| compound | symmetry | theory | result |
|---|---|---|---|
| TaVCN | P3m1, no. 156 | r2SCAN | cell volume V (4 atoms) 40.79 Å³; volume per atom 10.20 Å³ |
| ordered Zr₀.₅Ti₀.₅O₂ | P4̄2₁m, no. 113 | PBE | unit cell volume 142.4 Å³; number of atoms in the cell 12 |